Computed values

MgGa2Te4 (space group I-42m, tetragonal) was studied in r2SCAN+rVV10, where its square root of the per-axis mean-square displacement (MSD) of Mg at 0 K equals 0.062 Å, its square root of the per-axis mean-square displacement (MSD) of Ga at 0 K equals 0.047 Å and its square root of the per-axis mean-square displacement (MSD) of Te at 0 K equals 0.042 Å.